Calculated properties

InWO2 in R-3m by PBE → unit cell volume (hexagonal axes) 169.9 Å³, number of formula units Z 3, volume per atom 14.16 Å³
Fr2BeOsC6N6 in Fm-3m by r2SCAN+rVV10 → unit cell volume (Z = 4) 1056 Å³
Ag2BrF2 in Immm by r2SCAN → cell volume V 200.0 Å³, number of atoms in the cell 10
Zn5S2SeTe2 in I-4m2 by Stillinger-Weber (force field) → cell volume 479.9 Å³, number of formula units Z 2, volume per atom 24.00 Å³
Al6Ir2NbTa3 in P3m1 by r2SCAN → unit cell volume 183.6 Å³, number of formula units Z 1
In2Al4PSb5 in Aem2 by r2SCAN → cell volume V (Z = 4) 1420 Å³, volume per atom 29.58 Å³
IrSrGe in P2_13 by r2SCAN → unit-cell volume (Z = 4) 287.6 Å³, volume per atom 23.97 Å³
TiTaN2 in P321 by r2SCAN+SOC → unit cell volume 130.9 Å³, number of atoms in the cell 12, volume per atom 10.91 Å³
Cu3Nb in P4/nmm by r2SCAN → conventional cell volume (Z = 2) 105.3 Å³
Bi4Al3Ta3 in Cm by r2SCAN+rVV10 → unit cell volume (160 atoms) 3856 Å³
HfSiO4 in Cmmm by SevenNet-l3i5 (machine-learned potential) → volume of the unit cell 124.1 Å³, number of formula units Z 2
AuMn in Pm-3m by vdW-DF → unit cell volume (Z = 1) 35.01 Å³
ZnSnTe2 in P-6m2 by r2SCAN+rVV10 → unit cell volume 298.8 Å³, number of atoms in the cell 8, volume per atom 37.36 Å³
Ta2PtO6 in P4_2/mnm by r2SCAN → unit-cell volume 216.8 Å³, number of formula units Z 2, volume per atom 12.05 Å³
AgBGeO4 in I-4 by PBEsol+D3(BJ) → unit cell volume 164.4 Å³, number of formula units Z 2
Li2P2Te3S3 in Cm by PBE → unit cell volume 587.1 Å³, number of formula units Z 2